First-principles data

With r2SCAN+U, we obtain for α-cobalt(II) pyrophosphate (P2₁/c) (temperature: 300 K) a κL along a in a single 100 nm grain of 3.0 W/(m·K), an intragrain lattice thermal conductivity along b for a grain size of 100 nm of 2.6 W/(m·K) and a phonon thermal conductivity in the c direction inside one 100 nm grain of 2.8 W/(m·K). Calculations on Cs₃La₂PuS₆ (C2/m) with r2SCAN+rVV10 yield an enthalpy of formation of -2.1 eV per atom. Calculations on Rb2K3TlF6 (C2/m) with r²SCAN yield an E_above_hull of 12 meV/atom, an E_coh per atom of 3.67 eV per atom, a crystallographic density Dx of 4.11 g/cm3 and a formation energy per atom including spin-orbit coupling of -2.708 eV per atom. Calculations on Tl2Sc2SnS6 (C2/m) with r2SCAN+rVV10 yield an enthalpy of formation of -1.3 eV per atom. Calculations on InV₂O₅ (C2/c) (temperature: 300, grain: 50, mass of: In, mass: 51.0) with Boltzmann equation in r2SCAN, with In's mass set to 51 (remark: without scattering by electrons or spins) yield a κL along b at 300 K (r2SCAN, phonon BTE, modified mass for one element) of 9.23 W/(m·K), a κL along c at 300 K (r2SCAN BTE, mass of one atomic species changed) of 8.64 W/(m·K) and a κl,avg (T = 300 K, grain size 50 nm, BTE/r2SCAN, mass of one species altered) of 5.35 W/(m·K). Calculations on ordered BeTe₀.₇₅Se₀.₂₅ (P4̄m2) with an optimally tuned hybrid (PBE-based) yield an optimally tuned short-range exact-exchange fraction of 37.4 % and a Wannier function spread (tuning orbital) of 2.88 Å². Calculations on AuCd-type MoPt(110) (4.6 Å thick film) with GGA-PBEsol yield a calculated electronic band gap of 0.0 eV. Calculations on TiMo₄ (R3̄m) with r²SCAN yield a plasma frequency along the a axis of 6.1 eV and a ħω_p,c of 4.9 eV.